Computed values

formula & space group & system & functional & remark & result \\
\hline
Ba$_{2}$Pd(PO$_{4}$)$_{2}$ & C2/m & (20$\bar{1}$) facet, outermost layer Ba, subsurface O & DFT-r2SCAN & - & vertical relaxation of surface barium (negative towards the centre of the slab) -0.31 Å \\
Gd4Ga2O9 & P21/c & - & DFT-r2SCAN & without LO-TO splitting & highest optical phonon frequency at Γ 794 cm^-1 \\
La$_{4}$IrSi$_{3}$ & Pmm2 & - & DFT-r2SCAN & - & C44 32.7 GPa; C55 17.0 GPa; C66 43.4 GPa \\
Y$_{4}$MgMn$_{3}$O$_{12}$ & P$\bar{1}$ & - & DFT-HSE06 & - & ε$_{∞}$ 5.03; index of refraction (n) 2.24; n$_{max}$ − n$_{min}$ 0.093; sub-bandgap reflectance 0.147; electronic polarisability 30.4 Å³ per formula unit \\
CaV$_{2}$O$_{5}$ & Pmmn & indium atom occupying a vanadium lattice site, 1 out of 8 & r2SCAN+rVV10 & not the ground state; doubtful: it includes the strain energy of another functional's geometry & ΔE$_{sub}$ 3.48 eV \\
KPaSe2S & P4/mmm & - & r2SCAN+rVV10 & - & main component V$_{zz}$ of the EFG tensor at K -0.144 ×10²¹ V/m²; asymmetry parameter η of the K EFG tensor 0.00; size of the K NMR quadrupolar coupling C$_{Q}$ 0.210 MHz; K NQR frequency ν$_{NQR}$ (highest line) 0.105 MHz; main component V$_{zz}$ of the EFG tensor at Pa -12.3 ×10²¹ V/m²; asymmetry parameter η of the Pa EFG tensor 0.00 \\
Sr2SiGeO6 & Pmma & 2 + 2 superlattice & BEEF-vdW & - & E$_{onset}$ (α = 10 μm⁻¹) 5.107 eV; reflectivity at 589 nm 13.52 %; refractive index at 589 nm 2.136; imaginary part of the refractive index at 589 nm 0.215; refractive index at 193 nm 2.409; imaginary part of the refractive index at 193 nm 0.290 \\
BaMgAu2 & R-3m & - & DFT-PBEsol & - & mean density of states in a window of roughly ±0.2 eV centred on E$_{F}$ 0.485 states/eV per atom; mean carrier speed at the Fermi energy 6.028 10⁵ m/s; G$_{H}$ 22.25 GPa; VRH-averaged elastic modulus E 57.85 GPa; elastic stiffness constant C$_{11}$ 91.92 GPa; elastic stiffness constant C$_{12}$ 41.60 GPa \\
La$_{2}$Y$_{2}$Ag & I4/mmm & - & DFT-r2SCAN & - & small-sphere absorption in water over the 400–700 nm range 18 μm²/μm³; small-sphere absorption in water over the 700–1350 nm range 4.9 μm²/μm³ \\
AgCu$_{4}$F$_{8}$ & C2/m & - & r2SCAN+U & - & average net Bader charge per Ag atom 0.82 e; average net Bader charge per Cu atom 1.26 e; average net Bader charge per F atom -0.73 e \\
ScNiZnAl & F-43m & - & DFT-r2SCAN & - & enthalpy of formation -0.51 eV/atom \\
Li$_{2}$TlBiBr$_{6}$ & R$\bar{3}$ & - & r2SCAN+rVV10 & - & G-modulus 7.8 GPa; Young modulus 20.2 GPa; Poisson ratio (ν) 0.29; ρ$_{calc}$ 4.63 g cm⁻³; K 15.6 GPa; universal anisotropy index A^U 0.88 \\
Bi(SeO3)Cl & Pnma & - & DFT-r2SCAN & - & ω$_{max}$ 833 cm^-1; DOS-weighted average phonon frequency ω$_{av}$ 285 cm^-1; Debye temperature from the mean lattice vibrational frequency 547 K; largest frequency gap in the phonon band structure 88 cm^-1; energy of zero-point lattice vibrations 53.0 meV/atom; constant-volume specific heat (Cv, 298 K) 0.331 J/g·K \\
SbNiF6 & R-3 & at 3 GPa & LDA (VWN) & - & mean density of states in a window of roughly ±0.2 eV centred on E$_{F}$ 0.330 states/eV per atom; spin polarization ratio near the Fermi energy -69.10 %; largest single-site spin moment (m$_{max}$) 1.422 μB \\
Ra$_{5}$Po$_{4}$S & Immm & - & r2SCAN+rVV10 & - & computed E$_{g}$^dir 2.02 eV; bandgap calculated with spin–orbit coupling (SOC) 1.26 eV \\
Bi$_{3}$O$_{3}$(PO$_{4}$) & C2/m & - & DFT-r2SCAN & - & energy above the hull (EAH) 0.0 meV/atom; cohesive energy (E$_{coh}$) 4.47 eV/atom; ρ$_{calc}$ 7.92 g cm⁻³; heat of formation with spin-orbit effects included -1.600 eV/atom \\
Cs2AgPuBr6 & P-3m1 & - & r2SCAN+rVV10 & - & energy above the hull (EAH) 0.0 meV/atom; cohesive energy (E$_{coh}$) 3.46 eV/atom; ρ$_{calc}$ 5.21 g cm⁻³ \\
YO$_{2}$ & P$\bar{1}$ & - & PET-OMAD-S (machine-learned potential) & - & lowest zone-centre optic mode frequency (negative when imaginary) 44.04 cm^-1 \\
ordered Ge$_{0.25}$Si$_{0.75}$ & P$\bar{4}$m2 & antimony atom occupying a germanium lattice site, at the allowed chemical potentials that minimize its formation energy & r2SCAN with HSE06 band edges & further charges may be stable & ΔE$_{f}$(q = +1) with the Fermi energy at the VBM 0.21 eV; ΔE$_{f}$(q = 0) with the Fermi energy at the VBM 1.11 eV \\
BaTiPoO6 & P-31c & - & DFT-r2SCAN & - & enthalpy of formation -2.20 eV/atom \\
K$_{2}$CdBr$_{2}$Cl$_{2}$ & C2/m & - & DFT-HSE06 & - & lowest zone-centre optic mode frequency (negative when imaginary) 46.09 cm^-1 \\
ordered TiFeRuGa$_{0.5}$Al$_{0.5}$ & P$\bar{4}$m2 & - & DFT-r2SCAN & - & largest sphere-integrated spin magnetic moment 1.91 μB; total energy of the lowest non-AM ordering minus that of the lowest AM ordering -73 meV per magnetic atom \\
Li2ThSnSe4 & P2/m & - & r2SCAN+rVV10 & - & number of electrons in occupied 6d states per Th atom 2.3; number of electrons in occupied 5f states per Th atom 0.6; thorium 5f band centre (filled states only, valence band top at zero) -2.16 eV; number of electrons in occupied 5s states per Sn atom 1.9; tin 5s band centre (filled states only, valence band top at zero) -5.41 eV; number of electrons in occupied 5p states per Sn atom 1.7 \\
Ca4La2Sb3O2 & I4/mmm & - & r2SCAN+rVV10 & metallic, and in good metals electrons carry most of the heat & bulk-to-shear modulus ratio 1.60; longitudinal acoustic velocity 4.73 km s⁻¹; transverse sound velocity 2.76 km s⁻¹; average sound speed v$_{avg}$ 3.07 km s⁻¹; Θ$_{D}$ 309 K; minimum lattice thermal conductivity 0.65 W/mK \\